First-principles data

Within r2SCAN+rVV10, Ba5SnTe6 in C2/m is found to have a mean phonon frequency (Ba) of 82 cm-1, a mean phonon frequency (Sn) of 55 cm-1 and a mean phonon frequency (Te) of 81 cm-1.
Within r²SCAN, AgInSe2 in R-3m is found to have a mean phonon frequency (Ag) of 65 cm-1, a mean phonon frequency (In) of 105 cm-1 and a mean phonon frequency (Se) of 117 cm-1.
Within r²SCAN, Zr2Te in Pnma is found to have a mean phonon frequency (Zr) of 150 cm-1 and a mean phonon frequency (Te) of 140 cm-1.
Within r²SCAN, Cs2NbF6 in P-3m1 is found to have a mean phonon frequency (Cs) of 62 cm-1, a mean phonon frequency (Nb) of 240 cm-1 and a mean phonon frequency (F) of 242 cm-1.
Within r²SCAN, Ca2TeF2 in I4/mmm is found to have a mean phonon frequency (Ca) of 188 cm-1, a mean phonon frequency (Te) of 87 cm-1 and a mean phonon frequency (F) of 264 cm-1.
Within r2SCAN+rVV10, alpha-vanadium pentoxide in Pmmn is found to have a mean phonon frequency (V) of 367 cm-1 and a mean phonon frequency (O) of 448 cm-1.
Within r²SCAN, KMg(NH)(NH2) in Pnma is found to have a mean phonon frequency (K) of 112 cm-1, a mean phonon frequency (Mg) of 332 cm-1, a mean phonon frequency (N) of 434 cm-1 and a mean phonon frequency (H) of 1525 cm-1.
Within r²SCAN, marcasite-type iron diselenide is found to have a mean phonon frequency (Fe) of 264 cm-1 and a mean phonon frequency (Se) of 198 cm-1.
B2 IrGa was studied in r²SCAN, where its mean phonon frequency (Ir) equals 114 cm-1 and its mean phonon frequency (Ga) equals 185 cm-1.
Within r2SCAN+rVV10, RbSc5Te8 in C2/m is found to have a mean phonon frequency (Rb) of 44 cm-1, a mean phonon frequency (Sc) of 188 cm-1 and a mean phonon frequency (Te) of 100 cm-1.
V2GaC MAX phase was studied in r²SCAN, where its mean phonon frequency (V) equals 286 cm-1, its mean phonon frequency (Ga) equals 156 cm-1 and its mean phonon frequency (C) equals 645 cm-1.
Within r2SCAN+U, La2CuFeO6 in R-3 is found to have a mean phonon frequency of 302 cm-1, a Debye temperature of the mean phonon frequency of 578 K, a widest phonon gap of 0 cm-1, a zero point energy of 56.1 meV/atom and an isochoric specific heat at 298 K of 0.414 J/(g K).
Within r²SCAN, Cu2FeSnS4 (CFTS) in P-42m is found to have a mean phonon frequency of 199 cm-1, a Debye temperature of the mean phonon frequency of 382 K, a widest phonon gap of 74 cm-1, a zero point energy of 37.1 meV/atom and an isochoric specific heat at 298 K of 0.423 J/(g K).
antiperovskite Sr3SnO in Pm-3m was studied in r2SCAN+rVV10, where its mean phonon frequency (Sr) equals 113 cm-1, its mean phonon frequency (Sn) equals 90 cm-1 and its mean phonon frequency (O) equals 297 cm-1.
CsAg4Cl7 in Immm was studied in r2SCAN+rVV10, where its mean phonon frequency equals 118 cm-1, its Debye temperature of the mean phonon frequency equals 227 K, its widest phonon gap equals 53 cm-1, its zero point energy equals 22.0 meV/atom and its isochoric specific heat at 298 K equals 0.356 J/(g K).
Within r2SCAN+U, CaLaCrTiO6 in Pc is found to have a mean phonon frequency (Ca) of 195 cm-1, a mean phonon frequency (La) of 130 cm-1, a mean phonon frequency (Cr) of 323 cm-1, a mean phonon frequency (Ti) of 323 cm-1 and a mean phonon frequency (O) of 415 cm-1.
Within r²SCAN, hexagonal yttrium oxysulfide is found to have a mean phonon frequency (Y) of 187 cm-1, a mean phonon frequency (O) of 411 cm-1 and a mean phonon frequency (S) of 242 cm-1.
yttrium aluminum garnet (YAG) was studied in r²SCAN, where its mean phonon frequency (Y) equals 197 cm-1, its mean phonon frequency (Al) equals 454 cm-1 and its mean phonon frequency (O) equals 485 cm-1.
Within r2SCAN+U, VF2 (vanadium(II) fluoride) in P4_2/mnm is found to have a mean phonon frequency (V) of 262 cm-1 and a mean phonon frequency (F) of 303 cm-1.